With r2SCAN meta-GGA, we obtain for InMg₈Pd₂Pt₄Zn (P2/m) a unit cell volume of 261.1 Å³, a number of formula units Z of 1 and a volume per atom of 16.32 Å³. Calculations on NiAs-type IrSn (P6₃/mmc) with r2SCAN meta-GGA yield a unit cell volume (4 atoms) of 77.92 Å³. With r2SCAN meta-GGA, we obtain for Au₄BaGa₄ (I422) a unit cell volume of 408.6 Å³ and a number of atoms in the cell of 18. Calculations on BiPS4 (Ibca) with BLYP yield a unit cell volume (96 atoms) of 2778 Å³. With DFT (PBEsol), we obtain for Ti8Ta6Al (R-3) a unit cell volume (hexagonal axes, 45 atoms) of 764.9 Å³. Calculations on Li₂O₆SbTa (P4/m) with MS2 yield a unit cell volume (Z = 1) of 111.9 Å³. Calculations on monoclinic O₆WY₂ with r2SCAN meta-GGA yield a unit cell volume of 447.8 Å³ and a number of atoms in the cell of 36. With r2SCAN+U+rVV10, we obtain for Cl₆Cs₂LiMo (P-3m1) a unit cell volume of 271.5 Å³ and a number of atoms in the cell of 10. With r2SCAN meta-GGA, we obtain for Co₂La₉Sn₃ (P-3m1) a unit cell volume (Z = 1) of 426.9 Å³. Calculations on CoFeGeRe (F-43m) with r2SCAN meta-GGA yield a unit cell volume (Z = 4) of 199.4 Å³. With DFT (PBEsol), we obtain for Ba4PdAu (C2/c) a unit cell volume (Z = 4) of 1056 Å³. With DFT-LDA, we obtain for Au (Fm-3m) a unit cell volume (4 atoms) of 66.59 Å³ and a volume per atom of 16.65 Å³.